First-principles data

Calculations on Ti27N28 (space group P-3m1) with r2SCAN yield a unit cell volume (55 atoms) of 521.4 Å³.
With MACE-MPA-0 (machine-learned potential), we obtain for Cu2FeAlO4 (space group P-31m) a volume of the conventional unit cell (24 atoms) of 269.0 Å³ and a volume per atom of 11.21 Å³.
With SevenNet-0 (machine-learned potential), we obtain for Zr4TeSe3 (space group Pmm2) a unit cell volume of 171.4 Å³, a number of formula units Z of 1 and a volume per atom of 21.43 Å³.
With r2SCAN, we obtain for Sc2FeIn (space group P4/mmm) a volume of the unit cell (4 atoms) of 74.52 Å³ and a volume per atom of 18.63 Å³.
With PBE+D3(BJ), we obtain for HfS8W3 (space group P-6m2, #187) a cell volume (12 atoms) of 219.3 Å³.
Calculations on scandium aluminate (space group Cm, #8) with SevenNet-l3i5 (machine-learned potential) yield a unit-cell volume (20 atoms) of 220.9 Å³ and a volume per atom of 11.05 Å³.
Calculations on FePt3Zn2 (space group P4/mmm, #123) with r2SCAN yield a volume of the conventional unit cell (6 atoms) of 85.20 Å³ and a volume per atom of 14.20 Å³.
Calculations on ordered Si0.5Ge0.5F4 (space group C2/m, #12) with PET-MAD-S 1.6+D3(BJ) (machine-learned potential) yield a volume of the conventional unit cell (20 atoms) of 216.5 Å³.
With r2SCAN, we obtain for Cd2SSe (space group P-4m2, #115) a unit cell volume of 108.5 Å³, a number of formula units Z of 1 and a volume per atom of 27.13 Å³.
Calculations on InN4Sc2Y (space group P2/m, #10) with PBEsol yield a volume of the conventional unit cell of 98.58 Å³ and a number of formula units Z of 1.
With r2SCAN+rVV10, we obtain for Ge3SeTe2 (space group Pmmn, #59) a conventional cell volume (Z = 2) of 302.5 Å³.
With r2SCAN, we obtain for Hg3PbTe4 (space group Pm-3m, #221) a conventional cell volume (8 atoms) of 240.2 Å³.